Computed values

AcMnTeO6 [Cc] was studied in r2SCAN+U, where its average spin moment m_s per Mn site including the moments it induces equals 4 μB.
FeMn2Zn [Pmm2] was studied in r2SCAN, where its maximum local spin magnetic moment μ_spin within a sphere equals 3.62 μB.
Within r2SCAN, In_Si–As_Si in diamond cubic Si is found to have a minimum energy found with respect to the nearest pair for charge 0 and defect–defect distance 3.85 Å of 0.50 eV, a minimum energy found with respect to the nearest pair for charge 0 and defect–defect distance 4.52 Å of 0.55 eV and a minimum energy found with respect to the nearest pair for charge 0 and defect–defect distance 5.45 Å of 0.58 eV.
Ba2CuPd4Sb3 [P-4m2] was studied in r2SCAN, where its interband ε_2 at 3 eV equals 8.0 and its interband ε_2 at 5 eV equals 6.3.
Within r2SCAN+U, Sr3Mn2PuO9 [C2/m] is found to have an enthalpy of formation of -2.82 eV/atom.
ZnS2 [Pa-3] (on the r2SCAN structure) was studied in G0W0 from PBE, where its computed E_gap equals 2.45 eV. As measured, it has a band gap of 2.7 eV.
Ca2MnO3 [I4/mmm] was studied in r2SCAN+U, where its electron DOS effective mass equals 0.41 m₀, its CB effective density of states at 300 K equals 6.6e+18 cm^-3, its energy separation to the next conduction band of the same spin equals 0.43 eV, its m_h* equals 3.3 m₀, its hole DOS mass m_dh equals 3.3 m₀ and its effective density of states for holes at T = 300 K equals 1.5e+20 cm^-3.
Pd9ScZn2 [P4/mmm] was studied in r2SCAN, where its ρλ figure of merit along the worst transport axis equals 12.7 ×10⁻¹⁶ Ω m².
Within r2SCAN+U, a (1 1 0) slab of Na2O8P2V [P21/c] (outermost layer O, subsurface O and O) is found to have a filled surface-state position with respect to the VB maximum of 0.90 eV, a bulk CBM minus lowest unoccupied surface-state energy of 0.29 eV and a direction-averaged surface stress (tensile positive) of 0.1 N/m.
Within r2SCAN, Al5Ga4 [Cmmm] is found to have a hyperbolic bandwidth of 0.00 eV and a mean imaginary part of the interband dielectric function from 800 to 2500 nm of 79.
Within r2SCAN, CuGaNbZn [Pmmm] is found to have a Nb 4d PDOS per atom integrated over occupied states of 4.8, a normalized first moment of the occupied Nb 4d projected density of states about E_F of -2.06 eV, a Cu 3d PDOS per atom integrated over occupied states of 9.7, a normalized first moment of the occupied Cu 3d projected density of states about E_F of -2.93 eV, a Zn 3d PDOS per atom integrated over occupied states of 9.9 and a normalized first moment of the occupied Zn 3d projected density of states about E_F of -7.28 eV.
Within r2SCAN, a (0 0 1) slab of GaLaNi [P21/c] (outermost layer LaGa, subsurface Ni) is found to have a direction-averaged surface stress (tensile positive) of 1.0 N/m.
Within r2SCAN, Ag6Cu [I4/mmm] is found to have a distance between the nearest copper and silver atoms of 2.68 angstrom and a nearest-neighbour Ag–Ag distance of 2.89 angstrom.
Within r2SCAN+U, BMn3O5 [Pbam] is found to have an enthalpy of formation of -2.24 eV/atom.
Within r2SCAN+U, AlCrO6Sc2 [R3] is found to have an average spin moment m_s per Cr site including the moments it induces of 3 μB.
A (1 1 0) slab of CaCuLaNi [Amm2] (d_slab = 8.5 Å) was studied in PET-OMat-S (machine-learned potential), where its γ_surf equals 0.70 J m-2.